Computed values

CdZnAsP (space group P212121), temperature: 600, bands: hse06, carriers: holes, doping: 19 by perturbation theory (r²SCAN) -> ε∞ used in AMSET 15.4
LuWB4 (space group Pbam), temperature: 600, bands: hse06, carriers: holes, doping: 19 by perturbation theory (r²SCAN) -> ε∞ used in AMSET 30.0